First-principles data

Formula & Space group & Functional & Remark & Result \\
\hline
Pt3Pd4Ge4 & P3m1 & r2SCAN meta-GGA & - & density 11.80 g/cm³; mean distance to the nearest neighbour 2.480 Å; lattice constant a 4.002 Å; lattice constant c 13.21 Å; mean distance from the Pd site to its first shell of neighbours 2.849 Å \\
La4Ir2Au5 & #10 & r2SCAN meta-GGA & - & density 11.9 g/cm³ \\
CuZr7O16 & #1 & r2SCAN meta-GGA & - & density 5.84 g/cm³; energy above competing phases 108 meV/atom; cohesive energy 6.95 eV/atom \\
amorphous Hf62Mg17Zr15Si6 oxynitride with 11% N & - & r2SCAN+rVV10 & a learned potential made the glass & density 7.65 g/cm³ \\
In6WO12 & R-3 & r2SCAN meta-GGA & - & density 7.55 g/cm³; energy above competing phases 7 meV/atom; cohesive energy 4.91 eV/atom \\
Na2Sr6Ni & #225 & r2SCAN meta-GGA & - & density 2.48 g/cm³; energy above competing phases 31 meV/atom; cohesive energy 1.93 eV/atom; states at Fermi level 0.67 per eV per atom \\
Y6RuSe5 & #12 & r2SCAN meta-GGA & - & density 5.75 g/cm³ \\
Rb2RhF6 & #164 & r2SCAN meta-GGA & elastically unstable & density 4.45 g/cm³ \\